DFT results

With MS2, we obtain for Fe3Al2Si4 (Cmcm) a volume of the conventional unit cell of 439.2 Å³ and a number of formula units Z of 4. Calculations on Mg2Y3In (P-3m1) with MACE-MPA-0 (machine-learned potential) yield a unit cell volume of 162.8 Å³, a number of formula units Z of 1 and a volume per atom of 27.13 Å³. Calculations on MnVSbO6 (Pbcn) with r2SCAN+U yield a unit cell volume (Z = 4) of 397.1 Å³. Calculations on AlTaN2 (P63/mmc) with r2SCANh yield a cell volume V of 74.80 Å³, a number of formula units Z of 2 and a volume per atom of 9.350 Å³.